At the r2SCAN+rVV10 level, the tetragonal AlInAs2(001) [zincblende (100)]/orthorhombic LaOS(201) interface shows a work of separation of 0.83 J/m², a shortest distance across of 2.12 Å and an interface dipole of 0.92 eV.
At the r2SCAN+rVV10 level, P2/c YTaO4(001) on P-43m Cu3VSe4(110) shows a work of separation of 0.853 J/m², a shortest distance across of 1.87 Å and an interface dipole of 0.201 eV.
At the r2SCAN+rVV10 level, Fm-3m TiN(100) on Pnma GeSe(100) (remark: this method failed a lab check: work of separation) shows a work of separation of 0.814 J/m².
According to r2SCAN+rVV10, the cubic BaO(100)/orthorhombic CsPbBr3(010) interface has a work of separation of 0.608 J/m², a shortest distance across of 2.22 Å and an interface dipole of -2.55 eV.
According to r2SCAN+rVV10, the tetragonal CuGaSe2(101)/monoclinic ZnWO4(010) interface has a work of separation of 0.410 J/m², a shortest distance across of 2.00 Å and an interface dipole of -0.00766 eV.
At the r2SCAN+rVV10 level, the tetragonal TaMoN(001)/bcc W(110) interface, lattice match 2 shows a work of separation of 2.95 J/m², a shortest distance across of 2.15 Å and a contact potential of -2.27 eV.
At the r2SCAN+rVV10 level, the tetragonal WSi2(110)/orthorhombic SiS2(010) interface (remark: this method failed a lab check: work of separation) shows a work of separation of 0.634 J/m².
According to r2SCAN+rVV10, the orthorhombic Si2N2O(110)/chalcopyrite MgGeAs2(101) interface has a work of separation of 1.48 J/m², a shortest distance across of 1.96 Å and an interface dipole of 0.51 eV.
According to r2SCAN+rVV10, P-3m1 HfS2(0001) on P63/mmc SrCuAs(0001) has a work of separation of 0.98 J/m², a shortest distance across of 2.79 Å and an interface dipole of 3.06 eV.
At the r2SCAN+rVV10 level, the X1-La2SiO5(100)/tetragonal Sr2ZnN2(110) interface shows a work of separation of 1.21 J/m², a shortest distance across of 2.49 Å and an interface dipole of -0.49 eV.
According to r2SCAN+rVV10, the hexagonal Mg(0001)/CsCl-type HoHg(111) interface has a work of separation of 1.65 J/m², a shortest distance across of 2.69 Å and a contact potential of -0.0799 eV.
According to r2SCAN+rVV10, P-4m2 HgCdTe2(001) [zincblende (100)] on F-43m ScAuSn(100) has a work of separation of 1.41 J/m² and a shortest distance across of 2.79 Å.
At the r2SCAN+rVV10 level, the tetragonal TiAl(001)/tetragonal CdSiAs2(110) interface (remark: this method failed a lab check: work of separation) shows a work of separation of 3.14 J/m².
At the r2SCAN+rVV10 level, C2/c Nb2O5(111) on P63mc CdS(11-20) shows a work of separation of 0.516 J/m², a shortest distance across of 2.24 Å and an interface dipole of 0.310 eV.
According to r2SCAN+rVV10, the AlN(10−10) (wurtzite structure)/Ru(0001) interface (remark: this method failed its lab check) has a work of separation of 2.83 J/m², a work of adhesion (at most twice the metal's surface energy) of 2.83 J/m² and a contact angle of 97 degrees.
At the r2SCAN+rVV10 level, the hexagonal Nb2AlC(10-10)/β′-NbRu(101) interface shows a work of separation of 3.33 J/m², a shortest distance across of 2.24 Å and a contact potential of -0.314 eV.